Computed values

Within r2SCAN meta-GGA, orthorhombic MoC (Cmcm) is found to have a unit cell volume (Z = 4) of 90.30 Å³.
Within DFT (PBEsol), SrCaZnGa (Amm2) is found to have a conventional cell volume of 218.6 Å³, a number of atoms in the cell of 8 and a volume per atom of 27.32 Å³.
monoclinic Sn2Si3Ge3 (Pm) was studied in DFT (PBEsol), where its unit cell volume equals 194.1 Å³ and its number of formula units Z equals 1.
Cs2AgInCl6 double perovskite (Fm-3m) was studied in PET-OMat-S+D3(BJ) (machine-learned potential), where its volume of the conventional unit cell (Z = 4) equals 1161 Å³.
Within r2SCAN meta-GGA, tetragonal YZr2Ga9 (P4/mmm) is found to have a conventional cell volume of 212.3 Å³ and a number of atoms in the cell of 12.
Within r2SCAN meta-GGA, tetragonal Mg3Ga (I4/mmm) is found to have a unit cell volume of 162.2 Å³ and a number of formula units Z of 2.
trigonal Rh2Mg3 (P-3m1) was studied in HSE06 hybrid DFT, where its cell volume V (5 atoms) equals 88.14 Å³ and its volume per atom equals 17.63 Å³.
Within r2SCAN meta-GGA, monoclinic LuSiB3O8 (P21/c) is found to have a volume of the conventional unit cell of 484.6 Å³, a number of atoms in the cell of 52 and a volume per atom of 9.320 Å³.